Computed values

When MgZn3Se4 (No. 121) is calculated with strained cells' levels (r2SCAN, without spin-orbit coupling), the hole deformation potential is 1.2 eV.